DFT results

Within r²SCAN+U, monoclinic Rb$_{2}$LiVCl$_{6}$ (C2/m) is found to have a shear modulus of 10.2 GPa, a Young's modulus of 26.6 GPa, a Poisson ratio of 0.30, a density of 2.92 g/cm³, a hydrostatic bulk modulus of 22.2 GPa and a universal anisotropy index of 0.96.
Within r2SCAN, orthorhombic Ba$_{2}$MgAu$_{3}$ (Fmmm) is found to have a formation energy of -0.67 eV per atom.
Sr5CaO6 (C2/m) was studied in r²SCAN+D3(BJ)-ATM, where its hole mass (harmonic mean over directions) equals 0.896 m_e.
triclinic Li$_{2}$HgPdBr$_{6}$ (P1) was studied in r²SCAN+rVV10, where its formation energy equals -0.93 eV per atom.